DFT results

ZrIrSi3 in I4mm
functional: DFT (PBE)
bulk modulus B: 149 GPa

rhodonite (CaMn4Si5O15)
functional: r²SCAN+U
bulk modulus B: 108 GPa

wurtzite boron phosphide, under an applied pressure of 4 GPa
functional: DFT (PBEsol)
bulk modulus B: 185 GPa
observed: BP (diamond-like, F-43m) at ambient pressure: bulk modulus = 174 GPa

clinopyroxene magnesium metagermanate
functional: DFT (r2SCAN)
bulk modulus B: 128 GPa
observed: bulk modulus = 131 GPa (high-clinoenstatite, elastic wave velocity)